## La₃Mg₇Zn₄ (C2/m)
r²SCAN results
total magnetic moment per formula unit: 0.57 μB